DFT results

We ran the RPA on formation and cohesion (on r2SCAN's orbitals) on AlBe₄Cu (F4̄3m) and found that its RPA cohesive energy is 3.28 eV atom⁻¹ and its energy of formation from the elements within the RPA is -0.072 eV atom⁻¹.